Computed values

- Ho$_2$S$_3$ (Pnma), at 600 K: r2SCAN phonon thermal conductivity 1.8 W/(m K), lattice thermal conductivity κ$_{pure}$ of isotopically pure material 1.8 W/(m K), κ$_{ph}$ with boundary scattering for 100 nm grains 1.5 W/(m K), lattice component of thermal diffusivity 0.92 mm²/s, ρc_v 1.92 MJ/(m³ K), C$_v$-weighted anharmonic phonon linewidth as % of frequency 4.0
- PbO (P4/nmm): LDA unit-cell parameter a 3.944 Å, lattice constant c 4.891 Å; vs measured: a = 3.98, c = 5.02 Å (tetragonal)
- BaRuIrGe2 (I-4m2): r2SCAN intraband plasma frequency Ω$_p$ 3.5 eV, Fermi-surface rms of the electron group velocity 0.52 ×10⁶ m/s, Allen–Dynes logarithmically averaged phonon energy 13 meV, Allen–Dynes root-mean-square phonon frequency ω$_2$ 18 meV, EPC constant λ × second moment of the phonon energy ⟨ω²⟩ 83 meV², phonon energy at which the cumulative electron-phonon coupling λ(ω) reaches half its total 12 meV
- Li8TaNb7O24 (R3), O vacancy, site 9b at 0.02 0.67 0.22: r2SCAN with HSE06 band edges (remark: further charges may be stable) ZPL energy for hole capture by the +1 charge state 3.99 eV, E$_{rel}$ (h⁺ capture at q = +1) 0.53 eV, average phonon energy ⟨ħω⟩ for hole trapping at a defect of charge +1 75 meV, emission peak energy for radiative hole capture in charge state +1 3.45 eV